Simulation summary

Task: estimate the r²SCAN result for Ba(SCN)2 in C2/c.
Answer: S quadrupolar coupling constant C_Q (absolute value) 35.9 MHz and highest ν_NQR(S) 17.9 MHz

Task: estimate the r2SCAN + spin-orbit coupling result for K3In2RhO6 in C2/m, monoclinic.
Answer: r2SCAN gap with SOC 2.11 eV

Task: estimate the r²SCAN result for Ba5Ga5Bi in P-6m2, hexagonal.
Answer: B_0 32 GPa

Q: What does r2SCAN+SOC give for Hf3NbCN2 (010) in Imm2, orthorhombic (slab thickness = 11.3 Å) (remark: doubtful: it includes the strain energy of another functional's geometry)?
A: The surface energy γ is 1.60 J/m².

Q: What does r²SCAN give for Ti2V2AlC3 MAX phase (spin-orbit: if heavy)?
A: The ρ_ph(300 K) along the best-conducting direction (r2SCAN, SOC-corrected where applicable) is 18.16 μΩ·cm, the resistivity anisotropy ρ_max/ρ_min (r2SCAN, with any spin-orbit correction) is 3.66, the Ziman resistivity ρ_e-ph at T = 77 K (r²SCAN plus SOC correction, if any) is 1.10 μΩ·cm, the r2SCAN phonon-limited temperature coefficient of resistivity α at 300 K with any correction for spin-orbit coupling is 0.521 % per K, the electron Drude lifetime τ_D at T = 300 K from r2SCAN, with spin–orbit correction if any is 20.6 fs and the r²SCAN intraband plasma frequency with spin-orbit coupling correction, if any is 3.15 eV.

Task: estimate the r²SCAN result for Sr2Fe3O3S2 in Pbam, orthorhombic.
Answer: rms vibrational amplitude of strontium along a single axis at T = 0 K 0.041 Å, rms vibrational amplitude of iron along a single axis at T = 0 K 0.049 Å, rms vibrational amplitude of oxygen along a single axis at T = 0 K 0.059 Å and rms vibrational amplitude of sulfur along a single axis at T = 0 K 0.052 Å

Task: estimate the r2SCAN+U result for Mg2NiO3 in C2/m, monoclinic (at T = 300 K).
Answer: lattice thermal conductivity along the a axis within a single 100 nm grain 14 W/mK, lattice thermal conductivity along the b axis within a single 100 nm grain 12 W/mK and κ_L along c in a single 100 nm grain 12 W/mK

Q: What does r2SCAN+rVV10 give for Sr3CdBr8 in C222, orthorhombic?
A: The V/N is 37.5 Å^3/atom.

Task: estimate the HSE result for CaCd3S4 in Pmn21, orthorhombic.
Answer: calculated energy gap 2.82 eV

Task: estimate the r2SCAN+U result for NiB2O4 in C2/c, monoclinic.
Answer: mean Ni spin magnetic moment including the spin polarization it induces 2 Bohr magnetons

Q: What does r²SCAN give for Ca3Mg7Al2 in R-3m (remark: metallic, and in good metals electrons carry most of the heat)?
A: The Pugh's ratio B/G is 1.87, the longitudinal acoustic velocity is 5.77 km s⁻¹, the transverse elastic wave velocity v_t is 3.23 km s⁻¹, the average acoustic velocity is 3.59 km s⁻¹, the θ_Debye is 362 K and the amorphous limit of the lattice thermal conductivity is 0.78 W/mK.

Task: estimate the r2SCAN + spin-orbit coupling result for electrons in HfZrTiPd4As4 in Pm, monoclinic (remark: The undoped crystal's own electrons and holes change the coefficient by 10 μV/K or more up to 10²⁰ per cm³ at 300 K, up to 10²¹ at 600 K and up to 10²¹ at 900 K, and the second set's often at heavier doping and lower temperature too. Those values, of which some even have their sign reversed, hang on the overlap, and on giving electrons and holes the same relaxation time. r2SCAN can close a real gap. HSE06 gives these bands no gap).
Answer: Seebeck coefficient at 300 K and a carrier concentration of 1e+18 cm⁻³ 5 μV K⁻¹, Seebeck coefficient at 300 K and a carrier concentration of 1e+19 cm⁻³ 4 μV K⁻¹, Seebeck coefficient at 300 K and a carrier concentration of 1e+20 cm⁻³ -5 μV K⁻¹ and Seebeck coefficient at 300 K and a carrier concentration of 1e+21 cm⁻³ -41 μV K⁻¹